According to r2SCAN+U, LiFeO2 (space group Pna21) has a D_calc of 3.57 g cm⁻³ and an energy relative to competing phases of 12 meV/atom. Measurements on LiFeO2 (cubic, Fm-3m) find a density of 4.368 g/cm³ (single crystal).